Computed values

We ran DFT-r2SCAN on MgGa2SiAs4 (I-42m) and found that its net magnetic moment is 0.00 μB/atom.

We ran r²SCAN+rVV10 on the (10-11) surface of BaSrTeSe (R3m) (ending in half a plane of Ba over Se, from the bulk band edges) and found that its surface electron affinity is 1.53 eV.

We ran DFT-r2SCAN on Zn8In (I4/mmm) and found that its electrons per atom (filled shells, Zn 3d) is 10, its band centre from the Fermi level (filled shells, Zn 3d) is -7.82 eV, its electrons per atom (filled shells, In 5s) is 1.6, its band centre from the Fermi level (filled shells, In 5s) is -6.07 eV, its electrons per atom (filled shells, In 5p) is 3.4 and its band centre from the Fermi level (filled shells, In 5p) is -4.03 eV.

When the point defect V(H) in C9H5N3 (P2_1/c) (site 4e at 0.16 0.6 0.57) is calculated with r²SCAN+rVV10 with HSE06 band edges, the transition level above valence band (+1/0) is 1.42 eV and the transition level below conduction band (+1/0) is 1.71 eV.